Simulation summary

Crystal & Symmetry & System & Theory & Remark & Result & experimental value \\
\hline
wurtzite ZnS & P63mc & at 2 GPa & DFT-PBEsol & - & computed band gap 2.26 eV & ZnS (2H, P63mc) at ambient pressure: band gap = 3.91 eV (2 K, gap at Gamma) \\
intermetallic Mg$_2$Ag$_9$Al$_4$ & P$\bar{3}$m1 & - & DFT-r2SCAN & - & plasma energy ħω_p 7.30 eV; v$_F$,rms 12.0 ×10⁵ m/s; ρλ 11.4 ×10⁻¹⁶ Ω m²; lowest plasma frequency ω$_p$ 6.93 eV; largest principal plasma frequency 7.48 eV; ρλ product along the best axis 10.9 ×10⁻¹⁶ Ω m² & - \\
HgZn(AsO4)(OH) & Pnma & - & r²SCAN + SOC & - & spin-orbit-induced spin splitting in the valence band 0.00 meV; α (VB spin splitting) 0.00 eV Å; magnitude of the conduction-band spin splitting 0.00 meV; conduction-band spin-splitting coefficient α 0.00 eV Å & - \\
W$_{0.5}$Mo$_{0.5}$S$_2$/ZrSe$_2$ van der Waals heterostructure & - & - & r²SCAN+rVV10 with HSE06 band edges & this method failed a lab check: barrier for holes & valence band offset (ZrSe2 relative to W0.5Mo0.5S2) 0.080 eV & - \\
chalcostibite copper antimony disulfide & Pnma & copper-site cobalt & r²SCAN+rVV10 with HSE06 band edges & - & E(+/0) - E$_{VBM}$ 1.00 eV; E$_{CBM}$ - E(+/0) 0.62 eV; E(0/-) - E$_{VBM}$ 1.55 eV; E$_{CBM}$ - E(0/-) 0.07 eV; E(-/2-) - E$_{VBM}$ 1.58 eV; E$_{CBM}$ - E(-/2-) 0.04 eV & - \\
melt-quenched amorphous ZnSnO$_3$ & - & tin vacancy, average over sites & DFT-r2SCAN & the same calculation in HSE06 failed its lab check; a learned potential made the glass & E(2-/3-) - E$_{VBM}$ 0.93 eV; E(3-/4-) - E$_{VBM}$ 0.82 eV; E(2-/4-) - E$_{VBM}$ 0.87 eV & - \\
hafnium tantalum niobium silicide Hf$_2$TaNbSi$_2$ & Pma2 & periodic 2/2 multilayer & DFT-PBEsol & - & DOS within ~0.4 eV of E$_F$ 0.527 states/eV per atom & - \\
B1 lutetium nitride & - & temp. 300 K & DFT-r2SCAN & - & phonon thermal conductivity (κ$_{ph}$) 32 W m⁻¹ K⁻¹; k$_L$ (no isotope scattering) 32 W m⁻¹ K⁻¹; lattice thermal conductivity of a polycrystal with 100 nm grains 20 W m⁻¹ K⁻¹; phonon thermal diffusivity 13 mm²/s; volumetric heat capacity at constant volume 2.57 MJ/(m³ K); mode-heat-capacity-weighted average anharmonic linewidth as a percentage of frequency 1.3 & - \\
NiSi$_3$P$_4$ & I$\bar{4}$2m & electrons & HSE06 + SOC & - & (S²σ/τ)_max at T = 300 K 18 ×10¹⁰ W/(m K² s); (S²σ/τ)_max at T = 600 K 46 ×10¹⁰ W/(m K² s); (S²σ/τ)_max at T = 900 K 85 ×10¹⁰ W/(m K² s) & - \\
FeCo2Ni & I-4m2 & - & SevenNet-0 (machine-learned potential) & - & elastic stiffness constant C$_{44}$ 67.65 GPa; ν (Hill average) 0.363; isotropic aggregate V$_P$ 4.942 km/s; transverse sound velocity v$_t$ of the polycrystalline aggregate 2.293 km/s; Debye temperature derived from elastic moduli 344.9 K & - \\
Ti5Co6Ni & Immm & - & r²SCAN + SOC & - & spin magnetization 0.42 T & - \\
Li4ZnTeO6 & C2 & - & DFT-r2SCAN & - & hole mass m$_h$ at 5 degrees from [101] 1.8 m₀; m$_h$* (∥ b) 2.4 m₀; hole mass m$_h$ at 4 degrees from [10$\bar{1}$] 17 m₀ & - \\